{"formula": "CsCoFeO4", "sg": "P31c", "xc": "r²SCAN+U", "total magnetic moment per formula unit [μB]": 0.00}
{"formula": "MgPtIn", "sg": "Pnma", "xc": "r²SCAN+rVV10", "total magnetic moment per formula unit [μB]": 0.00}
{"formula": "TaV2C", "sg": "I4/mmm", "xc": "r2SCAN meta-GGA", "total magnetic moment per formula unit [μB]": 0.00}
{"formula": "SbBrCl2F6", "sg": "P-1", "xc": "r²SCAN+D4", "total magnetic moment per formula unit [μB]": 0.00}